Computed values

Au6Ca5Ga4 (Cm) / DFT (r2SCAN) / formation energy: -0.8 eV per atom
scheelite-type INaO4 / r2SCAN+rVV10 / shear modulus: 22 GPa / Young's modulus: 55 GPa
F6TcTl (R-3m) / r2SCAN shifted to the HSE06 gap / calculated onset above band gap: 0.09 eV / onset of direct absorption at 10 per μm: 2.05 eV / direct absorption at 589 nm: 12 per μm / efficiency of an ideal solar cell 0.5 μm thick by direct absorption: 16.2 %
Mo(110) bonded to La-terminated La2SiO5(010) / r2SCAN+rVV10 with HSE06 band edges / electron barrier: 2.02 eV
CuN2O6 (P-1) / r2SCAN+rVV10 / nearest neighbours (N–O): 1.22 Å / nearest neighbours (Cu–O): 1.97 Å
CsRbTe (P4/nmm), +3% biaxial strain in the (001) plane / DFT (r2SCAN) / strain normal to the (001) plane: -2.571 %
GaO6SbZr (P4_2nm) / DFT (r2SCAN) / volume: 11 Å³ per atom
Ac4Al3CrO12 (Im-3m) / DFT (r2SCAN) / formation energy: -3.5 eV per atom
Cl3GeRb (Cmcm) / PET-MAD-S 1.6 (machine-learned potential) (remark: without LO-TO splitting) / highest zone-center phonon: 225 cm⁻¹
Au2Bi2Pd (C2/m) / DFT (r2SCAN) / states at Fermi level with spin-orbit coupling: 0.42 per eV per atom
quartz (O2Si) (P3_221), substitutional Al impurity at the Si site neighboring a substitutional N impurity at the O site (Al_{Si}–N_{O}) / PBE0 / binding energy (positive if they attract) (Al_Si(0) + N_O(+1) → Al_Si–N_O(+1)): 1.80 eV / binding energy (positive if they attract) (Al_Si(0) + N_O(0) → Al_Si–N_O(0)): 1.61 eV / binding energy (positive if they attract) (Al_Si(-1) + N_O(0) → Al_Si–N_O(-1)): -0.18 eV / binding energy (positive if they attract) (Al_Si(-1) + N_O(-1) → Al_Si–N_O(-2)): -2.04 eV
Cr2Si6V (C222) / r2SCAN + spin-orbit coupling / magnetic anisotropy constant: 0.013 MJ/m³ / magnetic anisotropy energy: 0.0044 meV per magnetic atom / spin magnetisation: 0.11 T
Cl6HgKNi (C2) / r2SCAN+U+rVV10 / energy above hull: 113 meV/atom / density: 3.49 g/cm³ / formation energy with spin-orbit coupling: -1.014 eV/atom
AsCsF6 (R-3) / DFT (r2SCAN) / highest polar longitudinal frequency: 722 cm-1
Au2MgTi (Pmmm) / DFT (r2SCAN) / electrons per atom (filled shells, Ti 3d): 2.9 / band centre from the Fermi level (filled shells, Ti 3d): -1.84 eV / electrons per atom (filled shells, Au 5d): 9.7 / band centre from the Fermi level (filled shells, Au 5d): -5.18 eV
BZr2 (R-3m) / r2SCAN, from the Fermi surface / mean plasma frequency: 3.67 eV
Na5NpO6 (C2/m) / DFT (r2SCAN) / bulk over shear modulus: 1.55 / longitudinal sound speed: 4.81 km/s / transverse sound speed: 2.83 km/s / mean sound speed: 3.14 km/s / Debye temperature: 399 K / minimum lattice thermal conductivity: 1.1 W/(m K)
O4Sn3Zn (Pmm2) / r2SCAN+rVV10 / hole mass (harmonic mean over directions): 0.522 m_e
Ac3FeO6 (Cmc2_1) / r2SCAN+U shifted to the HSE06 gap / onset of direct absorption at 1 per μm: 4.77 eV / calculated onset above band gap: 0.55 eV / onset of direct absorption at 10 per μm: 4.92 eV / direct absorption at 589 nm: 0.00 per μm / efficiency of an ideal solar cell 0.5 μm thick by direct absorption: 0.0 %
AgHSe (Cc) / optB88-vdW / volume: 19 Å³ per atom
C10H12O3N2 (P1) / r2SCAN+rVV10 shifted to the HSE06 gap / refractive index at long wavelengths: 1.60 / electronic permittivity: 2.55 / refractive index at 589 nm: 1.61 / birefringence at long wavelengths: 0.140 / birefringence at 589 nm: 0.149 / Abbe number: 48
ScRhTe (F-43m) / DFT (r2SCAN) / elastic constant (C11): 187 GPa / elastic constant (C12): 87.5 GPa / elastic constant (C44): 53.8 GPa
Lu2Ru3Si5 (P4/mnc) / DFT (r2SCAN) / plasma frequency: 1.78 eV / rms Fermi velocity: 3.04 ×10⁵ m/s / resistivity times mean free path: 49.8 ×10⁻¹⁶ Ω m² / lowest plasma frequency: 1.41 eV / highest plasma frequency: 2.34 eV / resistivity times mean free path along best axis: 30.8 ×10⁻¹⁶ Ω m²
MnO6Sr2Ta (P2_1/c), at 600 K / r2SCAN+U / lattice thermal conductivity: 2.1 W/(m K) / isotopically pure lattice thermal conductivity: 2.1 W/(m K) / lattice thermal conductivity in 100 nm grains: 2.0 W/(m K) / lattice thermal diffusivity: 0.68 mm²/s / isochoric heat capacity: 3.10 MJ/(m³ K) / heat capacity weighted anharmonic linewidth percent of frequency: 6.4
C24H20BCs (I-42m) / hybrid DFT (HSE06) / electronic permittivity: 2.64 / refractive index: 1.63 / birefringence: 0.015 / reflectance below the gap: 0.057 / electronic polarisability: 42.7 Å³ per formula unit
ClCu3S3Te (R3m), at 300 K / DFT (r2SCAN) / lattice thermal conductivity: 1.4 W/(m K) / isotopically pure lattice thermal conductivity: 1.4 W/(m K) / lattice thermal conductivity in 100 nm grains: 1.0 W/(m K) / lattice thermal diffusivity: 0.75 mm²/s / isochoric heat capacity: 1.93 MJ/(m³ K) / heat capacity weighted anharmonic linewidth percent of frequency: 6.6
NdB3O6 (C2/c) / DFT (r2SCAN) / mean Bader basin volume (Nd): 15.5 Å³ / mean Bader basin volume (B): 1.4 Å³ / mean Bader basin volume (O): 13.7 Å³
LuO3Sc (P6_3/mmc), electron transport / r2SCAN + spin-orbit coupling / highest power factor over relaxation time (300 K): 19 ×10¹⁰ W/(m K² s) / highest power factor over relaxation time (600 K): 38 ×10¹⁰ W/(m K² s) / highest power factor over relaxation time (900 K): 57 ×10¹⁰ W/(m K² s)
Na2O4Ru (P2_1/c) / DFT (r2SCAN) / calculated band gap: 1.2 eV
Eu4Ge4O11 (Cmm2) / DFT (r2SCAN) / states at the Fermi level per eV per atom of its element (Eu 5d): 0.040 / states at the Fermi level per eV per atom of its element (Eu 4f): 4.21 / states at the Fermi level per eV per atom of its element (Ge 4s): 0.078 / states at the Fermi level per eV per atom of its element (Ge 4p): 0.040 / states at the Fermi level per eV per atom of its element (O 2p): 0.074
TaVN (P3m1), neutral N vacancy, 27-atom cell, from the pure elements / OFR2 (remark: doubtful: it includes the strain energy of another functional's geometry) / formation energy: 3.2 eV
B2Ba2HgO6 (Pbca) / r2SCAN0 / formation energy: -2.5 eV per atom